Computed values

an optimally tuned hybrid (PBE-based) predicts that Ag2S in Cmcm has a tuned percentage of short-range HF exchange of 20.6 % and a spread of the WF selected for tuning of 2.52 Å².

an optimally tuned hybrid (PBE-based) gives Bi2Si3O9 in P63/m a tuned percentage of short-range HF exchange of 29.8 % and a spread of the WF selected for tuning of 0.90 Å².

an optimally tuned hybrid (PBE-based) gives wakefieldite (YVO4) a tuned percentage of short-range HF exchange of 22.9 % and a spread of the WF selected for tuning of 1.11 Å².

an optimally tuned hybrid (PBE-based) predicts that HgAuTeF in P2_1/m has a tuned percentage of short-range HF exchange of 27.8 % and a spread of the WF selected for tuning of 3.45 Å².